{"formula": "Bi4Hf3Ni4", "sg": "I-42m", "xc": "r²SCAN", "electrons per atom (filled shells, Hf 5d)": 3.1, "band centre from the valence band top (filled shells, Hf 5d) [eV]": -2.36, "electrons per atom (filled shells, Ni 3d)": 8.9, "band centre from the valence band top (filled shells, Ni 3d) [eV]": -1.99, "electrons per atom (filled shells, Bi 6s)": 1.6, "band centre from the valence band top (filled shells, Bi 6s) [eV]": -11.37}